Computed values

HSE06+D3 run on Ag2CdSiTe2Se2 in C2 finished: magnetic moment = 0.00 μB/formula unit
r²SCAN+rVV10 run on hexagonal SnH6C2P2O6 in P63, hexagonal finished: magnetic moment = 0.00 μB/formula unit
DFT (PBE) run on tetragonal MgCu5Al2 in P4/mmm, tetragonal finished: magnetic moment = 0.00 μB/formula unit
DFT (r2SCAN) run on hexagonal Ti2TaC in P63/mmc, hexagonal finished: magnetic moment = 0.00 μB/formula unit
DFT (r2SCAN) run on orthorhombic Nb7Co6Au6Hg2Sn7 in Amm2, orthorhombic finished: magnetic moment = 0.00 μB/formula unit
DFT (r2SCAN) run on triclinic NiRh6Ir2 in P-1, triclinic finished: magnetic moment = 2.42 μB/formula unit
DFT (r2SCAN) run on BaCo4N2 in I-4m2 finished: magnetic moment = 0.00 μB/formula unit
HISS run on tetragonal Fe4Co3Pd in I4/mmm, tetragonal (remark: another spin order may be lower) finished: magnetic moment = 18.59 μB/formula unit